Simulation summary

Sc$_{2}$ZnO$_{4}$ spinel was studied in r²SCAN0, where its computed band gap equals 6.10 eV. Within HSE06, indium tin arsenide (InSn$_{3}$As) (Cc) is found to have a computed band gap of 0.00 eV. Within r2SCAN, the Nb-V-Cr compound Nb$_{6}$VCr (I4/mmm) is found to have a computed band gap of 0.00 eV. Within GW (G₀W₀@r²SCAN), barium manganese tungsten oxide (BaMnWO$_{6}$) (P312) (-2% uniaxial strain along [11-20]) is found to have a computed band gap of 3.69 eV.